First-principles data

C15 LuRh2 (Fd-3m, no. 227) by vdW-DF3-opt2 → total spin moment 0.00 μB/formula unit